First-principles data

r2SCAN gives KTi5Se8 (No. 12) a magnetic moment of 0.00 μB per atom.
PBEsol predicts that Ni3Pd13Te2 (No. 12) (remark: the magnetic order is undecided) has a magnetic moment of 0.00 μB per atom.